crystal; space group; method; result
BiInSe₃; R3m, #160; r2SCAN+rVV10; "layer height h from lowest to highest nucleus 6.68 angstrom; lattice strain on going from bulk to free-standing monolayer -0.2 %; interlayer distance in the bulk crystal 9.58 angstrom; shortest interlayer contact distance d_min 3.74 angstrom"
C₂H₅IN₆PbS; P2₁/c, #14; r2SCAN+rVV10; "layer height h from lowest to highest nucleus 8.58 angstrom; interlayer distance in the bulk crystal 9.75 angstrom; shortest interlayer contact distance d_min 2.41 angstrom"
Cs2O; R-3m; r2SCAN+rVV10; "layer height h from lowest to highest nucleus 3.06 angstrom; lattice strain on going from bulk to free-standing monolayer -0.4 %; interlayer distance in the bulk crystal 6.47 angstrom; shortest interlayer contact distance d_min 4.19 angstrom"